Computed values

1. β-Si₃N₄, Zr substitutional on Si (ZrSi): hybrid DFT (HSE06) (remark: some electrons of Zr_Si(-2) may be the host's own) (−2/−1) CTL above the VBM 5.14 eV, (−2/−1) CTL below the CBM 0.64 eV
2. cubic ZnCuAuHf (F-43m): r2SCAN+SOC cell volume per atom 15.9 Å³/atom
3. triclinic Mn₃S₄ (P-1): DFT (r2SCAN) avg. Bader charge (Mn) 1.31 e, avg. Bader charge (S) -0.98 e
4. triclinic RuCaSb₂Te₆ (P-1): DFT (r2SCAN) enthalpy of formation -0.32 eV per atom
5. In2Ga2AsSbP2 (Pm), at 0.5 GPa: hybrid DFT (HSE06) calculated lowest direct band-gap energy E_dir 0.689 eV
6. Bi3InTe6 (R3m): HSE06+SOC S (undoped, 300 K) -30 uV/K, S (undoped, 600 K) -40 uV/K
7. Sc2VMoC4 (R-3m): DFT (r2SCAN) cell volume per atom 10.9 Å³/atom
8. P4/nmm ZrS(001) on Pm-3m NiAl(110): r2SCAN+rVV10 work of separation (WoS) 1.10 J/m^2, shortest nearest-neighbour distance across the interface 2.42 Å, work function of ZrS minus that of NiAl -1.56 eV
9. orthorhombic Ir₃Ge₂Te (Pnma): r2SCAN+rVV10 magnetic moment per atom 0.00 μB/atom
10. monoclinic W₅Nb₅Ta₂ (C2/m): DFT (r2SCAN) tantalum electric field gradient (Vzz) 6.47 ×10²¹ V/m², quadrupole asymmetry parameter for tantalum 0.02, modulus of the tantalum nuclear quadrupole coupling e²Qq/h 496 MHz, highest-frequency Ta NQR line 106 MHz
11. monoclinic In₂Ag₂Sr (C2/m): DFT (r2SCAN) 4d orbital population per Ag atom (occupied states) 9.8, centroid of the occupied Ag 4d PDOS (EF = 0) -5.12 eV, 5s orbital population per In atom (occupied states) 1.4, centroid of the occupied In 5s PDOS (EF = 0) -5.62 eV, 5p orbital population per In atom (occupied states) 2.6, centroid of the occupied In 5p PDOS (EF = 0) -2.29 eV
12. monoclinic Li₂MnAsO₇C (P2₁/m): hybrid DFT (HSE06) magnitude of the largest Mn magnetic moment within atomic spheres 3.32 μ_B
13. α-KrF₂: DFT (LDA) (remark: without LO-TO splitting) highest-frequency Γ mode without LO–TO splitting 520 cm-1
14. orthorhombic RhZnKF₆ (Imma): r2SCAN+SOC valence-band spin splitting Δv 0.00 meV, valence-band spin-splitting constant 0.00 eV Å, SOC-induced conduction-band spin splitting 0.00 meV, conduction-band spin-splitting coefficient α 0.00 eV Å
15. monoclinic W₂AcYN₆ (C2/c): r2SCAN shifted to the HSE06 gap long-wavelength refractive index 2.53, ε∞ 6.38, optical constant n at 589 nm 2.67, long-wavelength Δn 0.141, 589 nm birefringence 0.159, Vd 14
16. tetragonal AlTiHf₂C (P4/mmm): DFT (r2SCAN) imaginary part of the interband dielectric function at 0.5 eV 30, imaginary part of the interband dielectric function at 0.75 eV 26, imaginary part of the interband dielectric function at 1 eV 18, imaginary part of the interband dielectric function at 1.25 eV 15, imaginary part of the interband dielectric function at 1.5 eV 13, imaginary part of the interband dielectric function at 2 eV 15
17. orthorhombic In₄RhCa (Pmma), free carriers (electrons): r2SCAN+SOC (remark: The undoped crystal's own electrons and holes change the coefficient by 10 μV/K or more up to 10²¹ per cm³ at 300 K, up to 10²¹ at 600 K and up to 10²¹ at 900 K, and the second set's often at heavier doping and lower temperature too. Those values, of which some even have their sign reversed, hang on the overlap, and on giving electrons and holes the same relaxation time. HSE06 gives these bands no gap) thermoelectric power (TEP) at 300 K with doping of 1e+18 per cubic centimetre 0 uV/K, thermoelectric power (TEP) at 300 K with doping of 1e+19 per cubic centimetre 0 uV/K, thermoelectric power (TEP) at 300 K with doping of 1e+20 per cubic centimetre 1 uV/K, thermoelectric power (TEP) at 300 K with doping of 1e+21 per cubic centimetre 3 uV/K
18. tetragonal Fe₃Bi₃Sr₆BaO₁₆ (I4mm): hybrid DFT (HSE06) calculated band gap Eg 0.00 eV
19. cubic Y₄PS₃ (Pm-3m): DFT (r2SCAN) real part of the dielectric function at 633 nm -3.6, imaginary part of the dielectric function at 633 nm 1.4
20. β-Co2As2O7 (C2/m), at 10 GPa: hybrid DFT (HSE06) wavenumber of the lowest-lying optical phonon at the Brillouin zone centre (negative if imaginary) -345.6 cm-1
21. hexagonal ScFrTe₂ (P6₃/mmc): PET-MAD-S 1.6 (machine-learned potential) (remark: without LO-TO splitting) highest-frequency Γ mode without LO–TO splitting 235 cm-1
22. ScInO2Cl2 (Pmm2): r2SCAN+rVV10 shifted to the HSE06 gap refractive index at 589 nm for light polarized along a 1.94, refractive index nb at 589 nm 1.85, refractive index for 589 nm light polarised parallel to the c-axis 1.90
23. BaSrPdAg3Ga4 (I212121), +3% uniaxial strain along [001]: DFT-PBEsol cell volume per atom 21.5 Å³/atom
24. orthorhombic Ca₂LiSi₃ (Pnnm): DFT (r2SCAN) density of states at the Fermi energy 0.17 per eV per atom